Computed values

Ni2Al3 [P-4c2] by DFT-r2SCAN → cell volume (20 atoms) 265.8 Å³
LiCu2AlP2 [No. 164] by DFT-r2SCAN → cell volume 88.92 Å³, number of formula units Z 1
La3BiO6 [No. 206] by DFT-r2SCAN → cell volume (80 atoms) 1449 Å³
Cs2BaF4 [No. 65] by DFT-r2SCAN → cell volume 430.6 Å³, number of atoms in the cell 14
SrGeF6 [No. 166] by PET-MAD-S 1.6 (machine-learned potential) → cell volume (hexagonal axes) 297.9 Å³, number of formula units Z 3
TiSnO4 [No. 109] by DFT-r2SCAN → cell volume (Z = 4) 270.5 Å³, volume per atom 11.27 Å³
Ca2MgTe3 [No. 12] by r2SCAN+rVV10 → cell volume 719.3 Å³, number of atoms in the cell 24, volume per atom 29.97 Å³
Li8ZrO6 [No. 148] by DFT-HSE06 → cell volume (hexagonal axes, Z = 3) 396.0 Å³
L12 Pt3Zn by DFT-r2SCAN → cell volume (Z = 1) 59.08 Å³
PbTe [No. 63] by DFT-PBEsol → cell volume (8 atoms) 271.9 Å³
CSi7 [No. 146] by DFT-PBEsol → cell volume (hexagonal axes, 24 atoms) 373.4 Å³
K3Cu4Se4 [No. 187] by r2SCAN+rVV10 → cell volume (11 atoms) 280.6 Å³
Ag [Fm-3m] by DFT-PBE → cell volume (4 atoms) 71.34 Å³
Ba4ZnHgO6 [Cc] by DFT-r2SCAN → cell volume 884.8 Å³, number of atoms in the cell 48
WTi3Si4 [No. 25] by DFT-r2SCAN → cell volume 118.0 Å³, number of atoms in the cell 8
Mg4Ni2GeO8 [I4/mmm] by DFT-r2SCAN → cell volume 291.3 Å³, number of atoms in the cell 30